Calculated properties

With r2SCAN meta-GGA, we obtain for In1 N1 Zr4 [P2/m, monoclinic] a unit cell volume of 235.1 Å³ and a number of formula units Z of 2. With r²SCAN+rVV10, we obtain for Br6 In1 Sc1 [R3, rhombohedral] a unit cell volume (hexagonal axes, 24 atoms) of 731.5 Å³. With DFT (PBE), we obtain for Be3 Cd3 S1 Se5 [P3m1, trigonal] a unit cell volume of 271.1 Å³ and a number of formula units Z of 1. With PET-OMat-S (machine-learned potential), we obtain for Fe1 Zn1 [Pm-3m, cubic] a unit cell volume of 25.34 Å³, a number of formula units Z of 1 and a volume per atom of 12.67 Å³. Calculations on Cd3 Mg1 Te4 [Pmm2, orthorhombic] with DFT (PBEsol) yield a unit cell volume of 272.8 Å³ and a number of formula units Z of 1. With DFT (PBEsol), we obtain for PbSi2GeSn2 [P3m1] a unit cell volume (Z = 1) of 170.1 Å³. Calculations on Zr2N2Te [P63/mmc] with HSE06 hybrid DFT yield a unit cell volume (10 atoms) of 164.9 Å³. With RPBE, we obtain for Ag1 Ir2 Ta1 [Fm-3m, cubic] a unit cell volume (Z = 4) of 259.9 Å³.